With r2SCAN, we obtain for Y2CuAu intermetallic [P21/m] a plasma energy in r2SCAN of 3.44 eV, a resistivity at 300 K of a square wire 8 nm wide in r2SCAN of 55.5 μΩ cm, a phonon-limited resistivity at 77 K by Ziman's formula in r2SCAN of 8.60 μΩ cm, a Drude lifetime of the electrons at 300 K in r2SCAN of 9.5 fs, a rise of the phonon-limited resistivity with temperature at 300 K in r2SCAN of 0.347 % per K and a ratio of the highest to the lowest resistivity by direction of 1.48.